Simulation summary

Hg$_{0.3125}$Zn$_{0.6875}$S$_{0.1875}$Se$_{0.8125}$/Hg$_{0.0625}$Mg$_{0.9375}$S$_{0.5625}$Te$_{0.4375}$ heterostructure, (001) orientation, at the in-plane lattice constant of InP
functional: HSE06 + SOC
electron barrier from Hg$_{0.3125}$Zn$_{0.6875}$S$_{0.1875}$Se$_{0.8125}$ into Hg$_{0.0625}$Mg$_{0.9375}$S$_{0.5625}$Te$_{0.4375}$: 1.297 eV
hole barrier from Hg$_{0.3125}$Zn$_{0.6875}$S$_{0.1875}$Se$_{0.8125}$ into Hg$_{0.0625}$Mg$_{0.9375}$S$_{0.5625}$Te$_{0.4375}$: -0.021 eV
theoretical band gap of Hg$_{0.3125}$Zn$_{0.6875}$S$_{0.1875}$Se$_{0.8125}$: 1.276 eV
theoretical band gap of Hg$_{0.0625}$Mg$_{0.9375}$S$_{0.5625}$Te$_{0.4375}$: 2.552 eV

β-Ga$_{1.75}$In$_{0.25}$O$_3$/β-Al$_{0.25}$In$_{0.25}$Ga$_{1.5}$O$_3$ heterostructure, ($\bar{2}$01) orientation, at the in-plane lattice constant of β-Ga$_2$O$_3$
functional: a dielectric-dependent hybrid + SOC
electron barrier from β-Ga1.75In0.25O3 into β-Al0.25In0.25Ga1.5O3: 0.155 eV
theoretical band gap of β-Ga1.75In0.25O3: 4.871 eV
theoretical band gap of β-Al$_{0.25}$In$_{0.25}$Ga$_{1.5}$O$_3$: 5.051 eV

MgSe$_{0.1875}$S$_{0.8125}$/Ge heterostructure, (110) orientation, at the in-plane lattice constant of Ge
functional: HSE06 + SOC
remark: this method failed a lab check: barrier for electrons
electron barrier from MgSe0.1875S0.8125 into Ge: -0.444 eV

Ga$_{0.6875}$Al$_{0.3125}$P/AlP heterostructure, (110) orientation, at the in-plane lattice constant of GaP
functional: HSE06 + SOC
electron barrier from Ga0.6875Al0.3125P into AlP: -0.422 eV
hole barrier from Ga0.6875Al0.3125P into AlP: 0.405 eV
theoretical band gap of Ga0.6875Al0.3125P: 2.211 eV
theoretical band gap of AlP: 2.193 eV